Computed values

monoclinic Sc₆Ge₂BiSe₃ (No. 12)
functional: r²SCAN
plasma frequency: 2.92 eV
rms Fermi velocity: 5.59 ×10⁵ m/s
resistivity times mean free path: 33.2 ×10⁻¹⁶ Ω m²
lowest plasma frequency: 2.59 eV
highest plasma frequency: 3.25 eV
resistivity times mean free path along best axis: 27.6 ×10⁻¹⁶ Ω m²

CuCdGaS3 (Cm), (51-2) surface
functional: r2SCAN+rVV10
surface energy: 0.7 J/m2

hexagonal Bi₂PdSc₆ (No. 189)
functional: r²SCAN
magnetisation: 0.25 T
spin polarisation at Fermi level: 33 %

triclinic ordered Mg₀.₅Cd₀.₅S (No. 1)
functional: HSE
calculated band gap: 3.0 eV

Mg3(AsO4)2 (P21/c)
functional: r²SCAN
distance to the next valence band: 0.00 eV

orthorhombic Y₃SeO₇ (No. 20)
functional: r²SCAN
daylight through a 10 nm film: 90 %
width of hyperbolic range: 0.62 eV
mean interband ε2 from 800 to 2500 nm: 0.15

orthorhombic PdCs₂As₂ (No. 63)
functional: r2SCAN+rVV10
mean Bader charge (Cs): 0.73 e
mean Bader charge (Pd): -0.28 e
mean Bader charge (As): -0.59 e

OsO₂/Ge(111) metal-semiconductor junction
functional: r²SCAN
interface energy: -1.58 J/m²